Experimental results

- MoB (tetragonal, I41/amd, Z = 8): cell volume (measured) 163.1 Å³